compound; system; method; remark; result
defect spinel Zn2Ti3O8; Cl_O, Wyckoff 24e, x = 0.11, y = 0.14, z = 0.39; r2SCAN with HSE06 band edges; further charges may be stable; "donor level (+1/0) above Ev 3.92 eV; donor level (+1/0) below Ec 0.50 eV"
Ag3PSe4(010) [Pmn21] covered by CdAs2(100) [I4122]; -; r2SCAN+rVV10; -; "W_sep 0.47 J m-2; minimum interfacial distance 2.60 Å; interface dipole potential step ΔV -0.25 eV"